{"formula": "CoPd3", "sg": "Pm-3m", "xc": "r2SCAN", "absorptive part of the interband relative permittivity at 0.5 eV": 35, "absorptive part of the interband relative permittivity at 0.75 eV": 26, "absorptive part of the interband relative permittivity at 1 eV": 41, "absorptive part of the interband relative permittivity at 1.25 eV": 41, "absorptive part of the interband relative permittivity at 1.5 eV": 34, "absorptive part of the interband relative permittivity at 2 eV": 21}
{"formula": "Pd2Au5Ga", "sg": "Pbam", "xc": "r2SCAN", "absorptive part of the interband relative permittivity at 3 eV": 9.6, "absorptive part of the interband relative permittivity at 5 eV": 5.6}
{"formula": "NaAu3Ge", "sg": "Pa-3", "xc": "r2SCAN", "absorptive part of the interband relative permittivity at 0.5 eV": 74, "absorptive part of the interband relative permittivity at 0.75 eV": 70, "absorptive part of the interband relative permittivity at 1 eV": 51, "absorptive part of the interband relative permittivity at 1.25 eV": 46, "absorptive part of the interband relative permittivity at 1.5 eV": 35, "absorptive part of the interband relative permittivity at 2 eV": 23}
{"formula": "La2Mg4CuAu", "sg": "Amm2", "xc": "r2SCAN", "absorptive part of the interband relative permittivity at 0.5 eV": 58, "absorptive part of the interband relative permittivity at 0.75 eV": 46, "absorptive part of the interband relative permittivity at 1 eV": 31, "absorptive part of the interband relative permittivity at 1.25 eV": 30, "absorptive part of the interband relative permittivity at 1.5 eV": 33, "absorptive part of the interband relative permittivity at 2 eV": 22}
{"formula": "SrZnSi", "sg": "P63/mmc", "xc": "r2SCAN", "absorptive part of the interband relative permittivity at 3 eV": 8.3, "absorptive part of the interband relative permittivity at 5 eV": 6.9}
{"formula": "Nb2VRu9", "sg": "P4/mmm", "xc": "r2SCAN", "absorptive part of the interband relative permittivity at 3 eV": 25, "absorptive part of the interband relative permittivity at 5 eV": 11}
{"formula": "BaIn2As2", "sg": "P63/mmc", "xc": "r2SCAN+rVV10", "absorptive part of the interband relative permittivity at 0.5 eV": 1.4, "absorptive part of the interband relative permittivity at 0.75 eV": 1.3, "absorptive part of the interband relative permittivity at 1 eV": 1.3, "absorptive part of the interband relative permittivity at 1.25 eV": 1.6, "absorptive part of the interband relative permittivity at 1.5 eV": 2.4, "absorptive part of the interband relative permittivity at 2 eV": 5.1}
{"formula": "Ba2PtO4", "sg": "I4/mmm", "xc": "r2SCAN", "absorptive part of the interband relative permittivity at 3 eV": 0.92, "absorptive part of the interband relative permittivity at 5 eV": 3.6}